Compound & Space group & Case & Functional & Remark & Result & measured \\
\hline
Sr$_2$Ag(BO$_3$)$_2$ & C2/m, monoclinic & - & r2SCAN shifted to the HSE06 gap & - & zero-frequency electronic refractive index 2.27; electronic contribution to the dielectric constant 5.17; zero-frequency electronic birefringence Δn(0) 1.204; Δn at 589 nm 8.936; threshold energy for direct absorption of 1 per micrometer 2.09 eV; calculated absorption threshold measured from the band-gap energy 0.03 eV & - \\
Zr$_4$RhCo$_3$ & P4/mmm, tetragonal & - & DFT-r2SCAN & - & D$_{calc}$ 8.230 g/cm3; average nearest-neighbor distance ⟨d$_{NN}$⟩ 2.752 Å; cell parameter a 3.161 Å; length of lattice vector c 13.01 Å; Zr-site bond distance averaged over the first neighbor shell 2.889 Å & - \\
Hf$_5$Te$_4$ & I4/m, tetragonal & S replacing Te ($\mathrm{S_{Te}}$), 1/12 substitution & DFT-r2SCAN & - & cell parameter a 10.71 Å; length of lattice vector c 3.738 Å; mean distance between the dopant and its 6 nearest neighbours 2.697 Å; ΔV$_{atom}$/V$_{atom}$ -1.589 % & - \\
CoNi$_5$Si$_3$ & I-4m2, tetragonal & - & PET-OMat-S (machine-learned potential) & - & K$_0$ 178 GPa & - \\
MnCo2Al3 & P4/mmm & double counting: fixed, bands: r2scan, kelvin: 600 & r2SCAN+DMFT at 600 K with a fixed double counting, paramagnetic, with an assumed rate for phonons & - & ρ(T = 600 K) calculated within DMFT 158 μΩ cm; thermopower at 600 K from DMFT -18 μV/K & - \\
CeYTh$_2$Se$_4$ & P2/m, monoclinic & - & r2SCAN+rVV10 & - & Ce-projected spin moment magnitude from a calculation with spin-orbit coupling 0.94 μB & - \\
Sr$_2$MgFeO$_6$ & Fm-3m, cubic & - & r2SCAN+U & - & saturation magnetisation μ_0M_s 0.40 T; degree of spin polarisation at the Fermi energy -100 % & - \\
Ga$_2$AlAsSe$_3$ & Cm, monoclinic & - & DFT-PBEsol & - & volume 24.1 Å³ per atom & - \\
CsNaPtP2 & Cmcm & - & r2SCAN+rVV10 & - & absolute value of eQV_zz/h at the sodium nucleus 2.26 MHz; highest nuclear quadrupole resonance frequency of sodium 1.13 MHz; main component V$_{zz}$ of the EFG tensor at P 4.29 ×10²¹ V/m²; η$_Q$(P) 0.61 & - \\
Ca$_2$Rh & Fm-3m, cubic & (111) facet, film thickness 11.8 Å & DFT-r2SCAN & - & calculated E$_{gap}$ 0.00 eV & - \\
Sc$_3$PtAuIn$_3$ & P-6, hexagonal & - & DFT-r2SCAN & - & spectral extent of optical hyperbolicity 0.00 eV; interband ε$_2$ averaged over 800–2500 nm 40 & - \\
B$_4$TeO$_8$ & C2/c, monoclinic & - & DFT-r2SCAN & - & static k value 17.4 & - \\
monolayer MoSi$_2$N$_4$ stacked on monolayer In2Se3-oct & - & - & HSE06 with r2SCAN's spin-orbit shift & - & calculated band gap E$_g$ of In$_2$Se$_3$-oct 1.50 eV; calculated band gap E$_g$ of MoSi$_2$N$_4$ 2.40 eV & - \\
ML PtS$_2$ contacted by TaN (110) & - & - & r2SCAN+rVV10 & the sheet didn't stay whole & ideal work of separation (unrelaxed) 3.97 J m-2; out-of-plane spacing between the 2D layer and the electrode 2.16 Å; WF of the contact 4.57 eV; vacuum-level shift ΔE$_{vac}$ upon sheet adsorption 0.930 eV & - \\
Y$_3$Pt$_2$Si$_2$ & Cmcm, orthorhombic & - & DFT-r2SCAN & - & resistivity × MFP, worst axis 57.4 ×10⁻¹⁶ Ω m² & - \\
KAuThSe$_3$ & Cmcm, orthorhombic & - & r2SCAN+rVV10 & - & effective mass of electrons 0.36 m_e & - \\
CsBa$_2$YBr$_8$ & P2/m, monoclinic & - & r2SCAN+rVV10 & - & effective mass of electrons 1.80 m_e & - \\
CsTl$_2$NpCl$_6$ & P2$_1$/c, monoclinic & - & r2SCAN+U & - & enthalpy of formation -1.90 eV/atom & - \\
CrGeSe$_3$ & R-3, rhombohedral & at a temperature of 300 K & r2SCAN+rVV10 & - & κ$_L$ along a in a single 100 nm grain 8.4 W/(m K); b-axis κ$_{ph}$ within one 100 nm crystallite 8.4 W/(m K); c-axis lattice thermal conductivity of a single 100 nm grain 0.81 W/(m K) & - \\
defect chalcopyrite mercury selenogallate & I-4, tetragonal & - & GW (G₀W₀@r2SCAN) & - & calculated E$_{gap}$ 2.13 eV & band gap 1.95 eV (300 K, unpolarized, optical absorption) \\
ScCoPdSn & F-43m, cubic & - & DFT-r2SCAN & - & reflectivity at 450 nm 44 %; reflectivity at 550 nm 50 %; reflectivity at 633 nm 42 %; reflectivity at 650 nm 42 % & - \\
Sc$_4$BiS$_2$ & Cmcm, orthorhombic & - & DFT-r2SCAN & - & elastic stiffness constant C$_{44}$ 41.2 GPa; elastic stiffness constant C$_{55}$ 49.3 GPa; elastic stiffness constant C$_{66}$ 70.1 GPa & - \\
SrY$_2$F$_8$ & C2/m, monoclinic & - & DFT-r2SCAN & - & wavenumber of the lowest-lying optical phonon at the Brillouin zone centre (negative if imaginary) 14.19 cm⁻¹; direction-averaged optical dielectric constant 2.411; polarization-averaged long-wavelength refractive index 1.553 & - \\
I4/mcm Ba3SiO5(112) on R-3 MgTiO3(10-14) & - & - & r2SCAN+rVV10 & - & shortest film–substrate distance 1.88 Å & - \\